At the DFT-LDA level, CdGe2O2Br2 in C2/m shows a direction-averaged hole mass mh (harmonic mean) of 1.055 mₑ and a max. Γ phonon freq. (computed cell) of 497.4 cm-1.

At the r²SCAN + spin-orbit coupling level, hexagonal W2SeS3 in No. 187 (remark: The undoped crystal's own electrons and holes change the coefficient by 10 μV/K or more up to 10¹⁸ per cm³ at 900 K, and the second set's often at heavier doping and lower temperature too. Those values hang on the gap, and on giving electrons and holes the same relaxation time. r2SCAN usually makes a gap too narrow. HSE06 gives these bands a gap of 1.14 eV) shows an intrinsic Seebeck coefficient at 600 K with DOS scattering of 454 μV/K and an intrinsic Seebeck coefficient at 900 K with DOS scattering of 310 μV/K.

According to DFT (PBEsol), a Co_Pd center in orthorhombic BaPdZn2 in No. 63 (1 in 8) has an electronic DOS in a window of about ±0.4 eV centered on the Fermi energy of 0.522 states/eV per atom.

According to r2SCAN meta-GGA, tetragonal Ni9Ga2S2 in No. 119 has a 3d orbital population per Ni atom (occupied states) of 8.9, a mean energy of the filled nickel 3d states measured from the Fermi level of -1.96 eV, a 4s orbital population per Ga atom (occupied states) of 1.3, a mean energy of the filled gallium 4s states measured from the Fermi level of -7.55 eV, a 4p orbital population per Ga atom (occupied states) of 2.6 and a mean energy of the filled gallium 4p states measured from the Fermi level of -4.21 eV.

According to GFN1-xTB (tight binding), trigonal TiWS2Se2 in No. 164 (remark: doubtful: it relaxed to a cell whose proportions differ from the given one's by over 8%; without LO-TO splitting) has a top zone-centre optical mode of 413 cm-1.

According to PBEsol+D3, BaCa3H4N4 in I4mm has a CBM effective mass of 0.31 mₑ.

At the r2SCAN meta-GGA level, triclinic CoNi7Si8 (01-2) in No. 2 (no spin) shows a workfunction of 4.6 eV.

At the r2SCAN meta-GGA level, monoclinic AgGaSeS in No. 9 (remark: signs depend on the cell's orientation) shows a piezoelectric constant e31 of 0.01 C/m2, a piezoelectric constant e32 of 0.06 C/m2, a piezoelectric constant e33 of 0.04 C/m2 and a piezoelectric constant e35 of 0.08 C/m2.

At the HSE06 hybrid DFT level, orthorhombic MgSiAsP in No. 24 shows a calculated electronic band gap of 1.9 eV.

According to r2SCAN meta-GGA, Hf2Zr3Al in Pmc21 has a calculated electronic band gap of 0.0 eV.

According to r²SCAN+rVV10, SrMgBiF in P4/nmm has an elastic stiffness constant C11 of 95.4 GPa, an elastic stiffness constant C12 of 17.8 GPa, an elastic stiffness constant C13 of 31.2 GPa, an elastic stiffness constant C33 of 59.9 GPa, an elastic stiffness constant C44 of 29.8 GPa and an elastic stiffness constant C66 of 23.4 GPa.

According to r2SCAN meta-GGA, rhombohedral PbBi2HfO6 in No. 146 has a calculated electronic band gap of 2.6 eV.

According to r²SCAN+rVV10, Rb2CeScSe4 in P2/m has a 4p orbital population per Rb atom (occupied states) of 6.0, an occupied Rb 4p band centre relative to the VBM of -12.05 eV, a 5d orbital population per Ce atom (occupied states) of 1.8, a 4f orbital population per Ce atom (occupied states) of 1.2, an occupied Ce 4f band centre relative to the VBM of -0.29 eV and a 3d orbital population per Sc atom (occupied states) of 1.5.

According to r²SCAN shifted to the HSE06 gap, monoclinic Mg2Te3O8 in No. 15 has a 589 nm refractive index along an indicatrix axis inclined at 35° to a of 1.93, a refractive index at 589 nm for light polarized along b of 1.96 and a refractive index at 26° from [001] at a wavelength of 589 nm of 2.09.

According to r2SCAN meta-GGA, Pt2Mo-type MoNi2 has a lattice parameter a of 2.592 angstrom, a unit-cell parameter b of 3.641 angstrom, a c-axis length of 7.637 angstrom, a theoretical density of 9.828 g/cc and a mean nearest-neighbor separation of 2.524 angstrom.

At the r2SCAN meta-GGA level, orthorhombic Zn3STe2 in No. 44 shows a cell volume per atom of 25 Å³/atom.